Computed values

r2SCAN meta-GGA run on AgF2 (space group P41212) finished: unit-cell volume = 168.2 Å³, number of formula units Z = 4
GGA-PBEsol run on Cs2BaCdAs2 (space group P-4m2) finished: unit cell volume = 218.7 Å³, number of formula units Z = 1
GGA-PBEsol run on Hf3VN4 (space group Pm-3m) (remark: not the ground state) finished: unit cell volume (Z = 1) = 87.24 Å³
DFT-LDA run on InGaTe3 (space group Cm) finished: cell volume V (20 atoms) = 592.2 Å³
revTPSS run on Ta12Ni11B10 (space group P-6m2) finished: volume of the unit cell (Z = 1) = 380.2 Å³
GGA-PBEsol run on AgTaTe3 (space group Cmcm) finished: unit cell volume (20 atoms) = 497.5 Å³
r2SCAN meta-GGA run on Mo4RuB4 (space group C2/m) finished: conventional cell volume = 193.9 Å³, number of atoms in the cell = 18
MACE-MPA-0 (machine-learned potential) run on Ca3Co2O6 (space group R-3c) finished: unit cell volume (hexagonal axes) = 769.6 Å³, number of formula units Z = 6, volume per atom = 11.66 Å³
GGA-PBEsol run on LiPbP (space group P4/nmm) finished: unit cell volume (Z = 2) = 119.6 Å³, volume per atom = 19.94 Å³
DFT-LDA run on PbMgSe2 (space group P-6m2) finished: cell volume = 246.8 Å³, number of atoms in the cell = 8
AM05 run on CdMg3Se4 (space group Pmm2) finished: volume of the unit cell = 219.3 Å³, number of formula units Z = 1
r2SCAN meta-GGA run on La2SbSe (space group C2/m) finished: volume of the conventional unit cell (Z = 2) = 254.8 Å³
r2SCAN meta-GGA run on La2Ni2In (space group P4/mbm) finished: cell volume V = 225.4 Å³, number of formula units Z = 2
GGA-PBE run on Li2ReAl2 (space group R-3m) finished: volume of the conventional unit cell (hexagonal axes, Z = 6) = 438.9 Å³
PET-OMat-S+D3(BJ) (machine-learned potential) run on ZrSn2S5Se (space group Cm) finished: unit cell volume (Z = 2) = 415.5 Å³
r2SCAN meta-GGA run on BiSF (space group P63mc) finished: unit cell volume = 130.6 Å³, number of atoms in the cell = 6
MACE-MPA-0 (machine-learned potential) run on Cs2PdTe2 (space group Immm) finished: unit cell volume = 394.3 Å³, number of atoms in the cell = 10
r2SCAN meta-GGA run on Na2Be2Ni7ScAl12O36 (space group Pm) finished: unit cell volume (60 atoms) = 546.0 Å³
GGA-PBEsol run on Hf2CuNi3Al2 (space group P-4m2) finished: conventional cell volume = 110.8 Å³, number of formula units Z = 1, volume per atom = 13.84 Å³
GGA-PBEsol run on La4Zn4Mg3In (space group Pm) finished: unit-cell volume = 291.9 Å³, number of formula units Z = 1
r2SCAN meta-GGA run on fcc elemental gallium finished: volume of the unit cell = 71.32 Å³, number of atoms in the cell = 4, volume per atom = 17.83 Å³
optB86b-vdW run on γ-tritin tetranitride finished: unit cell volume = 751.5 Å³, number of formula units Z = 8
GGA-PBEsol run on Ta6AlGa (space group P-4m2) finished: volume of the conventional unit cell (16 atoms) = 271.8 Å³
GGA-PBE run on Zn3STe2 (space group I-4m2) finished: unit cell volume (12 atoms) = 314.5 Å³
DFT-LDA run on InGaO3 (space group R32) finished: unit cell volume (hexagonal axes) = 330.6 Å³, number of atoms in the cell = 30
r²SCAN+rVV10 run on Ba2PtPo6 (space group Fm-3m) finished: unit cell volume = 1248 Å³, number of atoms in the cell = 36
r2SCAN meta-GGA run on InAl2PAs2 (space group Imm2) finished: cell volume = 284.3 Å³, number of atoms in the cell = 12, volume per atom = 23.69 Å³
r²SCAN+rVV10 run on CePd2Ga3 (space group P6/mmm) finished: conventional cell volume = 106.1 Å³, number of formula units Z = 1
r2SCAN meta-GGA run on Gd8Bi2O15 (space group P-3m1) finished: unit-cell volume (Z = 1) = 360.8 Å³
SevenNet-l3i5+D3(BJ) (machine-learned potential) run on PbSnAs2 (space group R3m) finished: cell volume V (hexagonal axes) = 399.8 Å³, number of atoms in the cell = 12, volume per atom = 33.32 Å³
HSE06 hybrid DFT run on ScPd2Zn2 (space group P-3m1) finished: unit-cell volume = 88.70 Å³, number of atoms in the cell = 5, volume per atom = 17.74 Å³
r2SCAN meta-GGA run on Hf2Pd (space group Fd-3m) finished: conventional cell volume = 1911 Å³, number of atoms in the cell = 96